First-principles data

UO<sub>2</sub> (uranium dioxide) (Immm) / r²SCAN / unit-cell volume: 81.72 Å³ / number of formula units Z: 2